First-principles data

r²SCAN predicts that Ca4EuO(BO3)3 (europium calcium oxyborate) (Cm) has an elastic constant C11 of 168 GPa, an elastic constant C12 of 67.6 GPa, an elastic constant C13 of 83.0 GPa, an elastic constant C22 of 171 GPa, an elastic constant C23 of 67.6 GPa and an elastic constant C33 of 166 GPa.

r²SCAN predicts that Pr2Mo2C3 (P21/c) has an elastic constant C46 of 8.7 GPa.

r²SCAN predicts that monoclinic LiYO2 (P21/c) has an elastic constant C11 of 151 GPa, an elastic constant C12 of 79.0 GPa, an elastic constant C13 of 86.0 GPa, an elastic constant C22 of 202 GPa, an elastic constant C23 of 97.1 GPa and an elastic constant C33 of 192 GPa.

r2SCAN+rVV10 and r2SCAN predicts that the gold indium telluride AuIn5Te8 (C2) has an elastic constant C44 of 20.7 GPa, an elastic constant C55 of 9.1 GPa, an elastic constant C66 of 20.8 GPa, an elastic constant C15 of 0.0 GPa, an elastic constant C25 of 0.0 GPa and an elastic constant C35 of 0.1 GPa.

r2SCAN+rVV10 gives C6H6KLiO7 (P-1) an elastic constant C24 of -2.5 GPa, an elastic constant C25 of 0.3 GPa, an elastic constant C26 of -27.1 GPa, an elastic constant C34 of 0.4 GPa, an elastic constant C35 of -0.5 GPa and an elastic constant C36 of -3.2 GPa.

r²SCAN gives gamma-barium metaphosphate an elastic constant C11 of 74.8 GPa, an elastic constant C12 of 49.9 GPa, an elastic constant C13 of 30.6 GPa, an elastic constant C22 of 107 GPa, an elastic constant C23 of 50.2 GPa and an elastic constant C33 of 105 GPa.

r²SCAN gives ScZr4 (Imma) an elastic constant C44 of 25.8 GPa, an elastic constant C55 of 46.2 GPa and an elastic constant C66 of 53.0 GPa.

r²SCAN gives the Y-Ag-In compound Y2AgIn3 (P3m1) an elastic constant C11 of 131 GPa, an elastic constant C12 of 58.2 GPa, an elastic constant C13 of 35.0 GPa, an elastic constant C33 of 100 GPa, an elastic constant C44 of 50.6 GPa and an elastic constant C14 of 2.8 GPa.

r2SCAN+U gives the manganese iron chromium oxide Mn3FeCr8O16 (Cm) an elastic constant C44 of 60.8 GPa, an elastic constant C55 of 64.7 GPa, an elastic constant C66 of 76.3 GPa, an elastic constant C15 of 17.9 GPa, an elastic constant C25 of -20.4 GPa and an elastic constant C35 of -1.2 GPa.

r²SCAN predicts that AlPO4 (aluminum phosphate) (C2) has an elastic constant C46 of 0.6 GPa.

r2SCAN+rVV10 gives the cesium holmium bromide Cs3Ho2Br9 (R-3c) an elastic constant C11 of 31.7 GPa, an elastic constant C12 of 11.1 GPa, an elastic constant C13 of 8.5 GPa, an elastic constant C33 of 28.1 GPa, an elastic constant C44 of 5.5 GPa and an elastic constant C14 of 0.1 GPa.

r²SCAN gives Ti3GeC (Cmcm) an elastic constant C11 of 267 GPa, an elastic constant C12 of 130 GPa, an elastic constant C13 of 118 GPa, an elastic constant C22 of 224 GPa, an elastic constant C23 of 92.4 GPa and an elastic constant C33 of 348 GPa.

r²SCAN predicts that the scandium hafnium phosphide Sc5HfP6 (C2/m) has an elastic constant C11 of 209 GPa, an elastic constant C12 of 54.1 GPa, an elastic constant C13 of 67.7 GPa, an elastic constant C22 of 209 GPa, an elastic constant C23 of 67.9 GPa and an elastic constant C33 of 195 GPa.

r2SCAN+U gives Sr(VO)2(PO4)2 (Fdd2) an elastic constant C44 of 60.9 GPa, an elastic constant C55 of 98.2 GPa and an elastic constant C66 of 68.8 GPa.

r²SCAN gives Li2Sr8B20O36(B2O5)(OH)2 (P-1) an elastic constant C44 of 29.8 GPa, an elastic constant C55 of 72.7 GPa, an elastic constant C66 of 31.5 GPa, an elastic constant C14 of 3.4 GPa, an elastic constant C15 of -0.5 GPa and an elastic constant C16 of -0.2 GPa.

r²SCAN gives the Zr-Rh-Ir-Zn compound ZrRhIrZn (F-43m) an elastic constant C11 of 278 GPa, an elastic constant C12 of 169 GPa and an elastic constant C44 of 100 GPa.